Crystal	Symmetry	Method	Unit cell volume (Z = 4) [Å³]
tin(II) oxide carbodiimide (Sn2O(CN2))	Pccn	r²SCAN+rVV10	395.3